* ordered Mg1.5Zn1.5InNS3 (space group Pca21), carriers: electrons: HSE06 (remark: or more) HSE06 electron effective mass along the heaviest direction 50 m_e